Compound & Space group & Functional & Result \\
\hline
L12 PuPt$_3$ & - & SevenNet-l3i5 (machine-learned potential) & volume of the unit cell 71.14 Å³; number of formula units Z 1 \\
Ba3MnSe5 & I4/mcm & r²SCAN+rVV10 & volume of the unit cell (36 atoms) 1076 Å³ \\
lead telluride (PbTe) & P6$_3$/mmc & LAK & volume of the unit cell (4 atoms) 152.1 Å³; volume per atom 38.03 Å³ \\
kyanite-type Al$_2$GeO$_5$ & P-1 & HSE06 hybrid DFT & volume of the unit cell (32 atoms) 309.4 Å³ \\
Sr$_2$MgCu & P4mm & HSE06 hybrid DFT & volume of the unit cell (4 atoms) 130.3 Å³; volume per atom 32.57 Å³ \\
Rh$_5$Co & P4/mmm & DFT (PBEsol) & volume of the unit cell (6 atoms) 78.18 Å³ \\
Y$_5$Zr$_3$N$_8$ & R-3m & HSE06 hybrid DFT & volume of the unit cell (hexagonal axes, 48 atoms) 639.3 Å³; volume per atom 13.32 Å³ \\
Ba$_2$ZnNAs & P2$_1$/m & HSE06 hybrid DFT & volume of the unit cell 261.9 Å³; number of atoms in the cell 10 \\
Sr$_2$Pb$_2$GdCu$_3$O$_8$ & P4/mmm & r2SCAN meta-GGA & volume of the unit cell 230.2 Å³; number of formula units Z 1; volume per atom 14.39 Å³ \\
TaCoPtZn & I-4m2 & PET-OMat-S (machine-learned potential) & volume of the unit cell (Z = 2) 114.7 Å³ \\
Nb6FeAl & Pm-3 & rev-vdW-DF2 & volume of the unit cell (Z = 1) 133.0 Å³ \\
AlB$_5$P$_6$ & Amm2 & r²SCAN+rVV10 & volume of the unit cell (24 atoms) 419.2 Å³ \\